Computed values

r2SCAN+rVV10 gives C$_{11}$H$_{18}$F$_3$NO$_3$ in P2$_1$/m, No. 11 a volume of the unit cell of 628.6 Å³ and a number of formula units Z of 2.
DFT-LDA predicts that Ti in Fm-3m has a unit cell volume of 63.92 Å³ and a number of atoms in the cell of 4.